Calculated properties

Within PBE0, the (S_O–S_O) defect complex in B4 zinc monoxide (remark: the host may rearrange around S_O(+2)) is found to have a complex binding energy ((S_O–S_O)^{••} from S_O^{×} + S_O^{••}, > 0 is attractive) of 0.90 eV.
Within HSE06 hybrid DFT, the (H_i–Be_In) defect complex in zinc-blende indium monophosphide is found to have a complex binding energy ((Be_In–H_i)^{×} from Be_In′ + H_i^{•}, > 0 is attractive) of 0.87 eV.
Ge on Zr's site next to interstitial F in monoclinic ZrO2 (P21/c) was studied in HSE06 hybrid DFT (remark: Ge_Zr–F_i can rearrange into a lower defect; F_i can rearrange into a lower defect), where its complex binding energy (E_F = E_v + E_g/2, > 0 is attractive) equals 0.26 eV and its complex binding energy (n-type limit, E_F = E_c, > 0 is attractive) equals -0.02 eV.
Within HSE06 hybrid DFT, the (Zr_Si–C_O) defect complex in α-quartz silicon(IV) oxide (remark: C_O–Zr_Si(+4) has rearranged away from the named sites; C_O–Zr_Si(+4) may not be converged; the host may rearrange around C_O–Zr_Si(+4); a lower state of C_O–Zr_Si(+4) may be missing) is found to have a complex binding energy (p-type limit, E_F = E_v, > 0 is attractive) of 2.63 eV.
Al on Zr's site next to Si on Hf's site in HfZrO4 (Pc) (an ordered alloy) was studied in HSE06 hybrid DFT (remark: the host may rearrange around Al_Zr–Si_Hf(+2); the host may rearrange around Al_Zr(+1)), where its complex binding energy (Fermi level at the host's own trapped hole's level, > 0 is attractive) equals 0.77 eV.
The (Y_Hf–Ta_Hf) defect complex in polar orthorhombic hafnium(IV) oxide (Pca21, no. 29) was studied in r2SCAN meta-GGA (remark: some electrons of Ta_Hf–Y_Hf(-6) may be the host's own; Ta_Hf–Y_Hf(-6) may not be converged; some electrons of Ta_Hf(-5) may be the host's own; Ta_Hf(-5) may not be converged), where its complex binding energy ((Ta_Hf–Y_Hf)′′′′′′ from Ta_Hf′′′′′ + Y_Hf′, > 0 is attractive) equals -0.36 eV.
F on O's site next to interstitial H in α-Al2O3 (R-3c) was studied in r2SCAN meta-GGA, where its complex binding energy ((F_O–H_i)^{••} from F_O^{•} + H_i^{•}, > 0 is attractive) equals -0.19 eV, its complex binding energy ((F_O–H_i)^{×} from F_O^{•} + H_i′, > 0 is attractive) equals 0.99 eV and its complex binding energy ((F_O–H_i)′′ from F_O′ + H_i′, > 0 is attractive) equals 0.59 eV.
Within HSE06 hybrid DFT, the (H_i–Si_B) defect complex in cubic boron monoarsenide is found to have a complex binding energy (p-type limit, E_F = E_v, > 0 is attractive) of -0.45 eV, a complex binding energy (E_F = E_v + E_g/2, > 0 is attractive) of 1.09 eV, a complex binding energy (n-type limit, E_F = E_c, > 0 is attractive) of 1.15 eV and a complex binding energy (neutral pair from neutral constituents, > 0 is attractive) of 2.01 eV.
Interstitial H next to interstitial H in h-BN (P63/mmc) was studied in HSE06 hybrid DFT (remark: H_i–H_i(+2) is lower with its parts further apart), where its complex binding energy ((H_i–H_i)^{••} from H_i^{•} + H_i^{•}, > 0 is attractive) equals -1.04 eV.
The (Hf_Al–C_N) defect complex in wurtzite aluminium nitride (P63mc, no. 186) was studied in HSE06 hybrid DFT, where its complex binding energy ((C_N–Hf_Al)^{•••} from C_N^{•} + Hf_Al^{•} + h⁺, > 0 is attractive) equals -0.33 eV, its complex binding energy ((C_N–Hf_Al)^{•} from C_N^{×} + Hf_Al^{•}, > 0 is attractive) equals 0.32 eV, its complex binding energy ((C_N–Hf_Al)^{×} from C_N′ + Hf_Al^{•}, > 0 is attractive) equals 0.96 eV and its complex binding energy ((C_N–Hf_Al)′ from C_N′ + Hf_Al^{×}, > 0 is attractive) equals 0.31 eV.
Within HSE06 hybrid DFT, the (F_i–B_Si) defect complex in 4H-carborundum (remark: B_Si–F_i can rearrange into a lower defect) is found to have a complex binding energy ((B_Si–F_i)^{×} from B_Si′ + F_i^{•}, > 0 is attractive) of 1.95 eV and a complex binding energy ((B_Si–F_i)′′ from B_Si′ + F_i′, > 0 is attractive) of -0.59 eV.
The (V_Si–C_Si) defect complex in zinc-blende Si0.5Ge0.5 (F-43m, no. 216) (ordered arrangement of the alloy atoms) was studied in HSE06 hybrid DFT (remark: C_Si–v_Si can rearrange into a lower defect; C_Si(0) can rearrange into a lower defect), where its complex binding energy (p-type limit, E_F = E_v, > 0 is attractive) equals 0.14 eV and its complex binding energy (E_F = E_v + E_g/2, > 0 is attractive) equals 0.08 eV.
N on O's site next to P on Si's site in HfSiO4 (I41/amd) was studied in r2SCAN meta-GGA (remark: N_O–P_Si(+5) may not be converged), where its complex binding energy ((N_O–P_Si)^{•••••} from N_O^{••••} + P_Si^{•}, > 0 is attractive) equals -0.62 eV.
The (V_S–C_S) defect complex in 2H-tungsten(IV) sulfide (P63/mmc, no. 194) was studied in HSE06 hybrid DFT, where its complex binding energy ((C_S–V_S)^{×} from C_S^{×} + V_S^{×}, > 0 is attractive) equals 1.24 eV and its complex binding energy ((C_S–V_S)′ from C_S′ + V_S^{×}, > 0 is attractive) equals 0.72 eV.
The (V_La–F_O) defect complex in A-type lanthanum sesquioxide was studied in PBE0 (remark: F_O–v_La can rearrange into a lower defect; a level of F_O(0) may be missing), where its complex binding energy ((F_O–V_La)′′′ from F_O^{×} + V_La′′′, > 0 is attractive) equals 0.43 eV.
Within HSE06 hybrid DFT, the (N_Te–N_Te) defect complex in zinc-blende ZnTe (remark: a lower state of N_Te–N_Te(-1) may be missing) is found to have a complex binding energy (neutral pair from neutral constituents, > 0 is attractive) of -0.12 eV.
The (V_Ga–W_In) defect complex in monoclinic indium gallium zinc oxide (InGaZnO4) (P2/m, no. 10) (ordered arrangement of the alloy atoms) was studied in r2SCAN meta-GGA (remark: W_In–v_Ga can rearrange into a lower defect; W_In(+3) may not be converged; v_Ga(-1) can rearrange into a lower defect; v_Ga can rearrange into a lower defect), where its complex binding energy ((W_In–V_Ga)^{••} from W_In^{•••} + V_Ga′, > 0 is attractive) equals 1.67 eV.
The (Te_As–Te_As) defect complex in CuAu-I ordered In0.5Ga0.5As (P-4m2, no. 115) (ordered arrangement of the alloy atoms) was studied in HSE06 hybrid DFT, where its complex binding energy ((Te_As–Te_As)^{••} from Te_As^{•} + Te_As^{•}, > 0 is attractive) equals -0.26 eV.
The (H_i–Zn_Sn) defect complex in tetragonal rutile tin(IV) oxide was studied in PBE0 (remark: the host may rearrange around Zn_Sn–H_i(+1)), where its complex binding energy ((Zn_Sn–H_i)^{•} from Zn_Sn^{×} + H_i^{•}, > 0 is attractive) equals 0.85 eV.
The (V_Te–As_Te) defect complex in zinc-blende cadmium(II) telluride (F-43m, no. 216) was studied in r2SCAN meta-GGA (remark: the host may rearrange around As_Te–v_Te(-1)), where its complex binding energy ((As_Te–V_Te)′ from As_Te′ + V_Te^{×}, > 0 is attractive) equals 0.17 eV.
Within HSE06 hybrid DFT, the (Ni_i–C_Si) defect complex in diamond cubic elemental silicon (Fd-3m, no. 227) is found to have a complex binding energy ((C_Si–Ni_i)^{×} from C_Si^{×} + Ni_i^{×}, > 0 is attractive) of 0.12 eV.
Within HSE06 hybrid DFT, the (Li_i–Li_Ga) defect complex in beta-gallium sesquioxide is found to have a complex binding energy (E_F = E_v + E_g/2, > 0 is attractive) of 1.77 eV, a complex binding energy (n-type limit, E_F = E_c, > 0 is attractive) of 1.77 eV and a complex binding energy (neutral pair from neutral constituents, > 0 is attractive) of 4.01 eV.
Within r2SCAN meta-GGA, the (V_As–Mg_Ga) defect complex in zinc-blende gallium monoarsenide (F-43m, no. 216) (remark: v_As can rearrange into a lower defect) is found to have a complex binding energy ((Mg_Ga–V_As)^{••} from Mg_Ga′ + V_As^{•••}, > 0 is attractive) of 1.07 eV, a complex binding energy ((Mg_Ga–V_As)^{×} from Mg_Ga′ + V_As^{•}, > 0 is attractive) of 0.88 eV, a complex binding energy ((Mg_Ga–V_As)′ from Mg_Ga′ + V_As^{×}, > 0 is attractive) of 0.80 eV and a complex binding energy ((Mg_Ga–V_As)′′ from Mg_Ga′ + V_As′, > 0 is attractive) of 0.35 eV.
Within HSE06 hybrid DFT, the (V_Ge–Si_Ge) defect complex in tetragonal germanium(IV) oxide (remark: Si_Ge–v_Ge(+2) can rearrange into a lower defect; Si_Ge–v_Ge can rearrange into a lower defect; v_Ge(0) can rearrange into a lower defect; the host may rearrange around v_Ge(0); v_Ge can rearrange into a lower defect) is found to have a complex binding energy ((Si_Ge–V_Ge)^{••} from Si_Ge^{×} + V_Ge^{×} + 2 h⁺, > 0 is attractive) of 0.16 eV.